With HSE06, we obtain for RbTlI2Br2 (space group Pnna, #52) a theoretical Eg^dir of 2.60 eV, a crystal density of 4.17 g cm⁻³ and a decomposition energy (negative if stable) of 5 meV/atom. Calculations on the Ti_Al defect in LaAlO3 glass (mean over sites, Fermi level at the valence band's top, against ω-Ti and fcc Al) with r2SCAN (remark: the same calculation in HSE06 failed its lab check; a learned potential made the glass) yield a ΔEf (charge state +1) of -2.11 eV, a ΔEf (charge state 0) of 0.84 eV and a ΔEf (charge state -1) of 4.72 eV. Calculations on Ba4In2Te2Se5 (space group Imm2) with r2SCAN yield a net magnetic moment μ of 0.00 μB/atom. Calculations on CsNa2PS4 (space group I-42m, #121) with r2SCAN+rVV10 yield a conduction-band effective mass of 0.76 m₀. With r2SCAN+rVV10, we obtain for SiAs2Se7 (space group P6_3mc, #186) a formation energy per atom of 0.05 eV per atom. With r2SCAN, we obtain for FeSbS (space group P2_1/c, #14) a first-neighbor distance r(Fe–S) of 2.19 Å and a first-neighbor distance r(Fe–Sb) of 2.54 Å. Calculations on the Ta-V-Mo compound TaV2Mo8 (space group C2/m, #12) with r2SCAN yield a ρλ along the worst axis of 9.98 ×10⁻¹⁶ Ω m². Calculations on barium magnesium orthosilicate (space group P2_13, #198) with a learned potential, on slabs that it relaxed and DFT didn't yield a ⟨γ⟩_Wulff (MLIP-relaxed slabs, not DFT-relaxed) of 0.79 J/m2, a surface area share of the dominant form in the equilibrium morphology (slabs relaxed by ML potential, not DFT) of 98 %, a flatness of the equilibrium crystal shape from slabs relaxed with a machine-learning potential rather than DFT of 1, a Wulff shape elongation (MLIP-relaxed slabs, no DFT relaxation) of 1 and a Wulff shape sphericity (MLIP-relaxed slabs, no DFT relaxation) of 0.85. Calculations on the F_S defect in rubidium copper titanium sulfide Rb2Cu2TiS4 (space group P4_2/mcm, #132) with r2SCAN with HSE06 band edges (remark: further charges may be stable) yield a N_unpaired (q = +1) of 0.00 and a N_unpaired (q = 0) of 1. Calculations on Ba2(C2O4)2·7H2O (space group C2/c) with r2SCAN+rVV10 yield a conduction-band effective mass of 28.00 m₀. With PBEsol, we obtain for the (100) surface of Ti3GaN (space group P4/mbm) (5.7 Å film) a workfunction of 2.86 eV. With HSE06, we obtain for the rock-salt cerium monoxide(001) surface (7.4 Å film) (remark: doubtful: it includes the strain energy of another functional's geometry) a surface energy σ of 1.14 J/m2. With r2SCAN, we obtain for Sr2NpO5(OH) (space group P1, #1) a VB1–VB2 splitting of 0.05 eV. With r2SCAN, we obtain for the manganese gallium germanide MnGaGe (space group I4/mmm, #139) a crystal density of 6.90 g cm⁻³. Calculations on the nickel hafnium fluoride NiHfF6 (space group R-3, #148) with r2SCAN+U yield a net magnetic moment μ of 0.00 μB/atom. Calculations on the strontium zirconium fluoride Sr5Zr3F22 (space group P2_12_12, #18) with r2SCAN yield a formation energy relative to the convex hull of 0.0 meV/atom, a cohesion energy of 5.70 eV per atom and a crystal density of 4.63 g cm⁻³.